With r²SCAN-L, we obtain for Tl6SePo2 (C2/m) a D(E) averaged from about 0.2 eV below to about 0.2 eV above E_F of 0.056 states/eV per atom. With r2SCAN meta-GGA, we obtain for TaMg2N3 (Cmc21) a net magnetization of 0.00 μB per atom. Calculations on the (100) surface of PtCu2Zn (P4/mmm) (ending in PtCu over CuZn and, on the other side, ending in CuZn over PtCu) with r2SCAN meta-GGA yield a mean surface energy γ of 1.86 J/m² and a mean surface stress (f_xx + f_yy)/2 (tension positive) of 1.7 N/m. With MGGAC, we obtain for ordered Ti3Te0.5Se1.5 (Amm2) a calculated band-gap energy of 0.00 eV. Calculations on Pb6Ba2Li (Fm-3m) with r2SCAN meta-GGA yield a CIE 1976 lightness of 85, an a* value of -1, a CIELAB b* of 0.00 and a chroma C* of 1. Calculations on Fm-3m MgO(100) on Pnnm RuP2(101) with r²SCAN+rVV10 yield a work of separation of 0.852 J/m², a minimum atom–atom distance between film and substrate of 2.65 Å and an interfacial dipole of -1.47 eV. With WC, we obtain for ordered Cd0.5Hg0.5S(010) (Pmc21) (7.2 Å thick layer) a surface ionization potential of 5.81 eV. With r²SCAN+rVV10, we obtain for LaCa2BaTe4 (P2/m) a principal EFG component V_zz at the Ba site of -1.22 ×10²¹ V/m², an electric field gradient asymmetry η at the barium nucleus of 0.67, a magnitude of C_Q(Ba) of 6.95 MHz, a highest-frequency Ba NQR line of 3.73 MHz, a principal EFG component V_zz at the La site of -1.27 ×10²¹ V/m² and an electric field gradient asymmetry η at the lanthanum nucleus of 0.28. Calculations on AlTaAu2 (P4mm) with r2SCAN meta-GGA yield a plasma frequency of 5.35 eV, a √⟨v_F²⟩ of 8.64 ×10⁵ m/s, an electrical resistivity times electron MFP of 15.4 ×10⁻¹⁶ Ω m², a smallest principal plasma frequency of 4.28 eV, a largest intraband plasma frequency of 5.81 eV and a ρλ product along the best axis of 13.3 ×10⁻¹⁶ Ω m². Calculations on Mg2RhPd (P4/mmm) with r2SCAN meta-GGA yield an orbital-resolved DOS at E_F for Rh 4d (eV⁻¹ per Rh atom) of 0.35 and an orbital-resolved DOS at E_F for Pd 4d (eV⁻¹ per Pd atom) of 0.073. Calculations on ZnCsO (Immm) with r²SCAN+rVV10 yield a hole effective mass along the a axis of 0.40 m₀ and a b-axis hole mass m_h,b of 2.8 m₀. Measurements on ZrO2 (Fm-3m) find a band gap of 5.8 eV (cubic fluorite, indirect). With HSE06+D3, we obtain for cubic zirconia a calculated band-gap energy of 5.08 eV. Calculations on Sn2NiMg8 (Immm) with r2SCAN meta-GGA yield an orbital-resolved DOS at E_F for Ni 3d (eV⁻¹ per Ni atom) of 0.34, an orbital-resolved DOS at E_F for Sn 5s (eV⁻¹ per Sn atom) of 0.035 and an orbital-resolved DOS at E_F for Sn 5p (eV⁻¹ per Sn atom) of 0.44. Calculations on CuV3O8 (Cm) with r2SCAN meta-GGA yield a modulus of rigidity (G) of 26.1 GPa, a Young's modulus of 70.6 GPa, a Poisson's ratio of 0.35, a calculated density of 3.86 g cm⁻³ and a bulk modulus of elasticity of 53.0 GPa. Calculations on TiLa3K3S8 (R-3m) with r²SCAN+rVV10 yield a formation energy of -2.01 eV per atom. Calculations on Sn3InBa2 (Fmmm) with r2SCAN meta-GGA yield a principal EFG component V_zz at the In site of -3.15 ×10²¹ V/m², an electric field gradient asymmetry η at the indium nucleus of 0.25, a magnitude of C_Q(In) of 58.8 MHz and a highest-frequency In NQR line of 9.76 MHz. With optB86b-vdW, we obtain for Na2ZnGe2S6 (Cc) an a of 7.243 Å, a cell length b of 12.371 Å, a lattice parameter c of 11.465 Å and a β of 99.91 °. With r2SCAN meta-GGA, we obtain for Ca2RuO4 (Pbca) a calculated density of 4.56 g cm⁻³, a formation energy with respect to competing phases of 21 meV/atom and a cohesive energy of the solid of 5.50 eV per atom. Calculations on Nb3ZnS6 (P6322) with r2SCAN meta-GGA yield a net magnetization of 0.00 μB per atom. Calculations on RbLuAs2S7 (C2) with r²SCAN+rVV10 yield a Rb 4p electron count per atom (filled states) of 6.0, a VBM-referenced center of mass of the occupied Rb 4p partial DOS of -9.95 eV, a Lu 5d electron count per atom (filled states) of 1.8, a Lu 4f electron count per atom (filled states) of 14, a VBM-referenced center of mass of the occupied Lu 4f partial DOS of -3.50 eV and an As 4s electron count per atom (filled states) of 1.4. Calculations on CsYSeO3Cl2 (P21/c) with r²SCAN+rVV10 yield a bulk modulus of 27 GPa. With HSE06 hybrid DFT, we obtain for Au2Cs2Se3 (C2/c) a calculated E_g^dir of 2.15 eV, a calculated band gap including spin-orbit coupling of 2.10 eV and a calculated smallest direct gap including spin–orbit coupling (SOC) of 2.11 eV. Calculations on the nitrogen vacancy in WSrON2 (P1) (1a (0.26, 0.71, 0.74)) with r²SCAN with HSE06 band edges (remark: further charges may be stable) yield a zero-phonon line (ZPL) for hole capture at q = +2 of 1.00 eV, a Franck-Condon shift d_FC for capture of a hole by a center of charge +2 of 0.27 eV, a mean energy of the phonons coupled to hole capture by a centre of charge +2 of 52 meV, a Huang–Rhys factor S (lower bound, hole capture, q = +2) of 5.2, a classical barrier for nonradiative hole capture in charge state +2 of 0.49 eV and a PL peak position for radiative hole capture by the +2 charge state of 0.73 eV. Calculations on PuHg2F4 (C2/m) with r2SCAN meta-GGA yield a Fermi-level density of states g(E_F) in the presence of SOC of 0.52 per eV per atom.